Simulation summary

- MoSe2:Nb ([Nb] = 10^16.77 cm⁻³, growth temperature 440 °C, anion share 0): r2SCAN (remark: in holes, at the solubility limit) log10 of the doping limit in cm⁻³ 19.57